Cd2SeTe (space group R-3m) by GGA-PBEsol → conventional cell volume (hexagonal axes) 296.3 Å³, number of atoms in the cell 12
tin monoxide (SnO) (space group No. 186) by DFT-LDA → unit cell volume 76.36 Å³, number of formula units Z 2
LuRhF6 (space group R-3) by WC → unit-cell volume (hexagonal axes, 24 atoms) 355.9 Å³
NaKSbH (space group No. 156) by GGA-PBEsol → cell volume V (4 atoms) 112.2 Å³, volume per atom 28.05 Å³
Sn2S3Se (space group No. 156) by optB88-vdW → volume of the conventional unit cell 147.4 Å³, number of formula units Z 1
CaSbO3 (space group No. 12) by r2SCAN meta-GGA → unit cell volume 270.9 Å³, number of formula units Z 4
MgPb2BaO (space group No. 123) by DFT-LDA → cell volume V 127.8 Å³, number of atoms in the cell 5
CuAu-ordered AlGaN2 by GGA-PBEsol → cell volume 43.70 Å³, number of formula units Z 1
VSn2MgO6 (space group No. 2) by r2SCAN+U → cell volume V (Z = 4) 505.6 Å³
RuTmP (space group No. 189) by r2SCAN meta-GGA → cell volume (Z = 3) 146.8 Å³
Ru3Ni4 (space group No. 139) by r2SCAN meta-GGA → volume of the unit cell 166.7 Å³, number of atoms in the cell 14, volume per atom 11.91 Å³
AmCuBr6 (space group No. 12) by r2SCAN+rVV10 → cell volume V (Z = 2) 478.9 Å³, volume per atom 29.93 Å³